{"compound": "CdHgS2", "space_group": "R3m", "method": "PET-OMAD-S (machine-learned potential)", "cell volume (hexagonal axes, 12 atoms) [Å³]": 300.2}
{"compound": "orthorhombic In2BaSiSe2S4", "space_group": "#43", "method": "HSE06+D3", "volume of the conventional unit cell [Å³]": 2377, "number of formula units Z": 8, "volume per atom [Å³]": 29.71}
{"compound": "CaSc2ZrO6", "space_group": "P21/c", "method": "rigid-ion Morse (force field)", "volume of the conventional unit cell [Å³]": 255.5, "number of formula units Z": 2}
{"compound": "orthorhombic GaAg2Ca", "space_group": "#62", "method": "r2SCAN", "volume of the unit cell [Å³]": 331.7, "number of atoms in the cell": 16, "volume per atom [Å³]": 20.73}
{"compound": "monoclinic Al4SbP3", "space_group": "#4", "method": "PBEsol", "volume of the conventional unit cell [Å³]": 325.2, "number of formula units Z": 2}
{"compound": "In3AlP4", "space_group": "P-43m", "method": "SevenNet-0 (machine-learned potential)", "volume of the conventional unit cell [Å³]": 199.3, "number of atoms in the cell": 8}
{"compound": "RuS2", "space_group": "Pnnm", "method": "PBEsol", "cell volume V [Å³]": 89.84, "number of formula units Z": 2, "volume per atom [Å³]": 14.97}
{"compound": "Ag2BiNi3O8", "space_group": "P4332", "method": "r²SCAN+U", "cell volume V (56 atoms) [Å³]": 675.4}